Simulation summary

According to HSE06+MBD (on r2SCAN+rVV10's structures), As4S5 [P21/m] (scheme: MBD, parts: molecules) has a crystal lattice energy calculated with HSE06 and the MBD van der Waals correction of 102.0 kJ/mol.